DFT results

[r²SCAN+rVV10] CaPtF₆ (calcium hexafluoroplatinate(IV)) (space group R3̄, No. 148): calculated density = 5.21 g cm⁻³, energy relative to competing phases = -84 meV atom⁻¹, cohesive energy = 4.31 eV atom⁻¹; vs measured: density = 4.86 g/cm³ (LiSbF6 type, powder)